Computed values

When N at the O position adjacent to Ge at the Ga position in monoclinic Ga₂O₃ is calculated with PBE0 (remark: Ge_Ga–N_O(+5) is lower with its parts further apart; Ge_Ga–N_O(+5) may not be converged; the host may rearrange around Ge_Ga–N_O(+3)), the ε(5+/3+) − E_v is 0.94 eV. We ran r2SCAN with HSE06 band edges on C on O's site in HfO2 (space group Pca21) (site 4a at 0.23 0.96 0.75) and found that its ε(-/2-) − E_v is 3.07 eV and its E_c − ε(-/2-) is 3.01 eV. We ran DFT-HSE06 on Li at the Cd position in chalcopyrite CdGeP₂ (space group #122) and found that its acceptor ionization energy (0/-) is 0.02 eV and its E_c − ε(0/-) is 1.65 eV. When a F vacancy in PNF₂ (space group #36) is calculated with DD-RSH-CAM (remark: further charges may be stable), the ε(+/0) − E_v is 3.81 eV, the donor ionization energy (+/0) is 6.83 eV, the acceptor ionization energy (0/-) is 6.02 eV and the E_c − ε(0/-) is 4.61 eV. We ran r2SCAN with HSE06 band edges on Ho at the Ca position in Sr₆CaZr(BO₃)₆ (space group #148) (remark: further charges may be stable; 4f levels left out) and found that its ε(+/0) − E_v is 4.57 eV and its donor ionization energy (+/0) is 1.51 eV. When Sm at the Cd position in CdSnP₂ chalcopyrite is calculated with r2SCAN+rVV10 with HSE06 band edges (remark: further charges may be stable; 4f levels left out), the ε(+/0) − E_v is 1.19 eV and the donor ionization energy (+/0) is 0.01 eV. We ran DD-RSH-CAM on a H interstitial defect in KDyS₂ (space group #166) (remark: 4f levels left out) and found that its ε(+/-) − E_v is 2.65 eV and its E_c − ε(+/-) is 1.31 eV. We ran DFT-HSE06 on a Sc vacancy adjacent to Si at the Sc position in cubic Sc₂O₃ and found that its ε(2-/4-) − E_v is 5.64 eV and its E_c − ε(2-/4-) is 0.06 eV. When In on Cu's site in Cu2In2Se3S (space group C2) is calculated with r2SCAN with HSE06 band edges (remark: further charges may be stable), the ε(2+/+) − E_v is 0.85 eV, the E_c − ε(2+/+) is 0.03 eV, the ε(+/0) − E_v is 0.87 eV and the donor ionization energy (+/0) is 0.01 eV. When Os on Si's site in amorphous Si4O5N2 (mean over sites) is calculated with DFT-HSE06 (remark: this method failed its lab check in oxides; a learned potential made the glass; HSE06 spreads holes too much in silica), the ε(+/0) − E_v is 1.52 eV, the donor ionization energy (+/0) is 3.93 eV, the acceptor ionization energy (0/-) is 3.06 eV, the E_c − ε(0/-) is 2.40 eV, the ε(-/2-) − E_v is 4.35 eV and the E_c − ε(-/2-) is 1.10 eV. When Li at the Mg position in CaMg₃GeN₄ (space group #8) (2a (0.79, 0, 0.15)) is calculated with DFT-HSE06 (remark: further charges may be stable), the acceptor ionization energy (0/-) is 0.56 eV and the E_c − ε(0/-) is 1.76 eV. We ran DD-RSH-CAM on Li on Sr's site in Sr3GaN3 (space group P63/m) and found that its acceptor ionization energy (0/-) is 0.91 eV and its E_c − ε(0/-) is 0.83 eV.